Calculated properties

r2SCAN run on LaFe₂Si₂ (space group I4/mmm, tetragonal) finished: reflectance (450 nm) = 45 %, reflectance (550 nm) = 45 %, reflectance (633 nm) = 49 %, reflectance (650 nm) = 48 %
r2SCAN with HSE06 band edges run on ordered Hg₀.₅Zn₀.₅S (space group Pmn2₁, orthorhombic), mercury vacancy, in the growth that favours it most (remark: further charges may be stable) finished: formation energy with Fermi level at valence band top (charge +4) = 0.91 eV, formation energy with Fermi level at valence band top (charge +2) = 0.53 eV, formation energy with Fermi level at valence band top (charge 0) = 1.60 eV, formation energy with Fermi level at valence band top (charge -2) = 2.85 eV